Calculated properties

r2SCAN + spin-orbit coupling predicts that p-type transport in PtHg4 in Im-3m (remark: The undoped crystal's own electrons and holes change the coefficient by 10 μV/K or more up to 10²¹ per cm³ at 300 K, up to 10²¹ at 600 K and up to 10²¹ at 900 K, and the second set's often at heavier doping and lower temperature too. Those values hang on the overlap, and on giving electrons and holes the same relaxation time. HSE06 gives these bands no gap) has a Seebeck coefficient at 600 K (doping 1e+18 per cm³) of 32 μV/K, a Seebeck coefficient at 600 K (doping 1e+19 per cm³) of 32 μV/K, a Seebeck coefficient at 600 K (doping 1e+20 per cm³) of 32 μV/K and a Seebeck coefficient at 600 K (doping 1e+21 per cm³) of 24 μV/K.
HSE06 + spin-orbit coupling gives p-type transport in Bi6GeSe10 in R-3m a Seebeck coefficient at 600 K (doping 1e+19 per cm³) of 257 μV/K, a Seebeck coefficient at 600 K (doping 1e+20 per cm³) of 189 μV/K and a Seebeck coefficient at 600 K (doping 1e+21 per cm³) of 79 μV/K.
r2SCAN + spin-orbit coupling predicts that holes in SnO in Pmn21 has a Seebeck coefficient at 600 K (doping 1e+18 per cm³) of 628 μV/K, a Seebeck coefficient at 600 K (doping 1e+19 per cm³) of 430 μV/K, a Seebeck coefficient at 600 K (doping 1e+20 per cm³) of 236 μV/K and a Seebeck coefficient at 600 K (doping 1e+21 per cm³) of 83 μV/K.
r2SCAN + spin-orbit coupling gives electron carriers in Na3BiO3 in I-43m (remark: The electrons are so heavy that they may hop rather than move in bands, which the calculation assumes) a Seebeck coefficient at 600 K (doping 1e+18 per cm³) of -751 μV/K, a Seebeck coefficient at 600 K (doping 1e+19 per cm³) of -552 μV/K, a Seebeck coefficient at 600 K (doping 1e+20 per cm³) of -353 μV/K and a Seebeck coefficient at 600 K (doping 1e+21 per cm³) of -145 μV/K.